Ti2IrAl8 (P4/mmm) by GGA-PBEsol => electronic DOS in a window of about ±0.4 eV centered on the Fermi energy 0.474 states/eV per atom
MgVCo2 (P4/mmm) by LDA (VWN) => electronic DOS in a window of about ±0.4 eV centered on the Fermi energy 1.086 states/eV per atom, spin polarization near EF 6.01 %, largest atomic spin magnetic moment 0.285 μB
Ti3Se4 (P63/m), Se-site N (6-fold site), 12.5% N substitution by GFN1-xTB (tight binding) (remark: doubtful: it relaxed to a cell whose proportions differ from the given one's by over 8%) => electronic DOS in a window of about ±0.4 eV centered on the Fermi energy 2.490 states/eV per atom
In5Te6 (C2/m) by HSE => electronic DOS in a window of about ±0.4 eV centered on the Fermi energy 0.233 states/eV per atom
Mo3P (trimolybdenum phosphide) (I-42m) by GGA-PBEsol => electronic DOS in a window of about ±0.4 eV centered on the Fermi energy 0.690 states/eV per atom
Sc2GaS (P63/mmc) by r²SCAN => electronic DOS in a window of about ±0.4 eV centered on the Fermi energy 0.496 states/eV per atom
Mo2Mn2CrFe (C2/m) by LDA => electronic DOS in a window of about ±0.4 eV centered on the Fermi energy 1.289 states/eV per atom
Ca3Ir2Si4 (C2/m), Na substituting for Ca (8-fold site), 1 in 9 by GGA-PBEsol => electronic DOS in a window of about ±0.4 eV centered on the Fermi energy 0.403 states/eV per atom
SrMgAg5 (I-4m2) by r2SCAN+SOC => electronic DOS in a window of about ±0.4 eV centered on the Fermi energy 0.344 states/eV per atom
Y6Co2Zn (Immm), Co-site Fe (9-fold site), site fraction 1/8 by AM05 => electronic DOS in a window of about ±0.4 eV centered on the Fermi energy 1.107 states/eV per atom, spin polarization near EF -6.09 %, total spin magnetic moment of the cell 1.77 μB, largest atomic spin magnetic moment 1.445 μB
SrTaP2O8 (C2/m), on the lattice of SrVP2O8 by GGA-PBEsol => electronic DOS in a window of about ±0.4 eV centered on the Fermi energy 0.416 states/eV per atom
Pt3Sn2Pb (R32) by r2SCAN+rVV10 => electronic DOS in a window of about ±0.4 eV centered on the Fermi energy 0.376 states/eV per atom
D019 WIr3, W-site Sn, site fraction 1/6 by TASK => electronic DOS in a window of about ±0.4 eV centered on the Fermi energy 0.449 states/eV per atom
VW (Pm-3m), vanadium-site Mo, site fraction 1/16 by AM05 => electronic DOS in a window of about ±0.4 eV centered on the Fermi energy 0.847 states/eV per atom
ordered Ti2Si0.5Ge0.5WC4 (Cm) by GGA-PBEsol => electronic DOS in a window of about ±0.4 eV centered on the Fermi energy 0.310 states/eV per atom, highest Γ-point phonon frequency of the simulation cell 737.5 cm^-1, formation energy referenced to the P3m1 phases of Ti2SiWC4 and Ti2GeWC4 -1.376 meV/atom
Zr5AgSn3 (P63/mcm) by LDA => electronic DOS in a window of about ±0.4 eV centered on the Fermi energy 0.754 states/eV per atom